DFT results

| compound | space group | functional | formation energy relative to the convex hull [meV per atom] | cohesion energy [eV atom⁻¹] | mass density [g/cm3] | DFT+SOC formation energy [eV atom⁻¹] |
|---|---|---|---|---|---|---|
| Ba$_2$PbB$_2$S$_6$ | C2/m, no. 12 | r2SCAN+rVV10 | 50 | 4.80 | 4.27 | -1.262 |
| Tl$_3$Mg$_2$PaS$_6$ | C2/m, no. 12 | DFT-r2SCAN | 0.0 | 4.10 | 6.19 | -1.252 |